crystal; symmetry; system; lab value; functional; remark; formation energy per atom [eV per atom]
Cs2Tl2Bi; I4/m; -; -; GGA-PBE; -; -0.26
NdPtSb; #186; -; -; GGA-PBE; -; -1.10
trinickel disulfide; #167; -; Ni3S2 (trigonal, R32): formation enthalpy -203 kJ/mol (298 K); r²SCAN; -; -0.28
InN3Y2; #164; -; -; SCAN; doubtful: it includes the strain energy of another functional's geometry; -1.30
Al2Ir2OsSi4; #12; nonmagnetic calculation; -; r²SCAN; -; -0.58
monoclinic InGaO3; C2/m; -; -; HSE; -; -1.80
RbBiGeS4; P21/c; -; -; r2SCAN+rVV10; -; -0.77
half-Heusler RhSbTi; #216; -; -; r2SCAN+rVV10; -; -0.94
C6Sn5Te3; #156; -; -; r2SCAN+rVV10; -; 0.00
Janus SSeSn; -; -; -; r2SCAN+rVV10; -; -0.47
Cs6PtS2; P-62m; -; -; r2SCAN+rVV10; -; -0.88
Co2NbRh; #123; -; -; GGA-PBEsol; -; -0.30
AgCa5Li2; #123; -; -; GGA-PBE; -; -0.08
AsMn2SiSr; #123; -; -; r²SCAN; -; -0.68
BF6Na3; #11; -; -; r2SCAN+rVV10; -; -3.07
yttrium carbodiimide; #12; -; -; r2SCAN+D4; -; -0.97